First-principles data

According to vdW-DF3-opt1, monoclinic Zn2MgCaSe4 (Pm, monoclinic) (remark: doubtful: it includes the strain energy of another functional's geometry) has a ΔE relative to the Amm2 configuration of -20.00 meV per atom.